{"formula": "cubic Al3B4Na3O12", "sg": "F-43c, cubic", "xc": "r²SCAN", "cell volume (Z = 8) [Å³]": 2543}
{"formula": "tetragonal N4NbTa2Zr", "sg": "P4mm, tetragonal", "xc": "r²SCAN", "cell volume [Å³]": 87.94, "number of formula units Z": 1}
{"formula": "NdAuTe", "sg": "P4/nmm", "xc": "r2SCAN+rVV10", "cell volume (6 atoms) [Å³]": 163.9, "volume per atom [Å³]": 27.32}
{"formula": "trigonal F6MgPb2", "sg": "P-3m1, trigonal", "xc": "HSE", "cell volume [Å³]": 119.4, "number of atoms in the cell": 9}